DFT results

formula & space group & functional & remark & result \\
\hline
MgCd4Te5 & #119 & r2SCAN+SOC & - & Seebeck coefficient S of the undoped material at 900 K -502 μV K⁻¹ \\
PrAuGe & P63mc & HSE06 hybrid DFT & - & Seebeck coefficient S of the undoped material at 300 K -10 μV K⁻¹; Seebeck coefficient S of the undoped material at 600 K -13 μV K⁻¹; Seebeck coefficient S of the undoped material at 900 K -12 μV K⁻¹ \\
MgHgS2 & #156 & r2SCAN+SOC & The undoped crystal's own electrons and holes change the coefficient by 10 μV/K or more up to 10¹⁸ per cm³ at 900 K, and the second set's often at heavier doping and lower temperature too. Those values hang on the gap, and on giving electrons and holes the same relaxation time. r2SCAN usually makes a gap too narrow. HSE06 gives these bands a gap of 1.72 eV & Seebeck coefficient S of the undoped material at 600 K -707 μV K⁻¹; Seebeck coefficient S of the undoped material at 900 K -455 μV K⁻¹ \\
In2SeS & #156 & HSE06+SOC & - & Seebeck coefficient S of the undoped material at 600 K -451 μV K⁻¹; Seebeck coefficient S of the undoped material at 900 K -323 μV K⁻¹ \\
Zn2SnGeP4 & I-4 & HSE06+SOC & - & intrinsic Seebeck coefficient along the a axis at 900 K -93 μV K⁻¹; intrinsic c-axis thermopower at 900 K -37 μV K⁻¹ \\
DyBi2O4Cl & P4/mmm & r2SCAN+SOC & - & Seebeck coefficient S of the undoped material at 900 K -616 μV K⁻¹ \\
Ba2VN3 & #64 & r2SCAN+SOC & - & Seebeck coefficient S of the undoped material at 900 K -613 μV K⁻¹ \\
TaSb2 & C2/m & HSE06+SOC & - & intrinsic thermopower along the most conductive direction at 300 K -13 μV K⁻¹; intrinsic thermopower along the most conductive direction at 600 K -31 μV K⁻¹; intrinsic thermopower along the most conductive direction at 900 K -45 μV K⁻¹; undoped Seebeck coefficient along the second-best conducting direction at 300 K -13 μV K⁻¹; undoped Seebeck coefficient along the second-best conducting direction at 600 K -24 μV K⁻¹; undoped Seebeck coefficient along the second-best conducting direction at 900 K -27 μV K⁻¹ \\
SrInAsO & P63mc & r2SCAN+SOC & - & intrinsic Seebeck coefficient along the a axis at 900 K -360 μV K⁻¹; intrinsic c-axis thermopower at 900 K -743 μV K⁻¹ \\
Sr5Bi2Te2S6 & #164 & r2SCAN+SOC & The undoped crystal's own electrons and holes change the coefficient by 10 μV/K or more up to 10¹⁸ per cm³ at 600 K and up to 10¹⁹ at 900 K, and the second set's often at heavier doping and lower temperature too. Those values, of which some even have their sign reversed, hang on the gap, and on giving electrons and holes the same relaxation time. r2SCAN usually makes a gap too narrow. HSE06 gives these bands a gap of 0.61 eV & Seebeck coefficient S of the undoped material at 300 K -462 μV K⁻¹; Seebeck coefficient S of the undoped material at 600 K -276 μV K⁻¹; Seebeck coefficient S of the undoped material at 900 K -206 μV K⁻¹ \\
Ca4SnS5 & #79 & r2SCAN+SOC & - & Seebeck coefficient S of the undoped material at 900 K 105 μV K⁻¹ \\
1T-tin(IV) selenide & - & HSE06+SOC & - & Seebeck coefficient S of the undoped material at 600 K -465 μV K⁻¹; Seebeck coefficient S of the undoped material at 900 K -361 μV K⁻¹ \\